First-principles data

We ran r²SCAN on Ba2SmTaO6 [No. 201] (remark: 4f moments left out) and found that its net magnetic moment is 0.00 μB per formula unit.
When ZrV2O7 [No. 148] is calculated with r²SCAN, the net magnetic moment is 0.00 μB per formula unit.